Calculated properties

Formula & Space group & Functional & Magnetic moment [μB per formula unit] \\
\hline
tetragonal SrPt2As2 & No. 139 & r2SCAN & 0.00 \\
rhombohedral MgBe10C4N2 & No. 166 & r2SCAN & 0.00 \\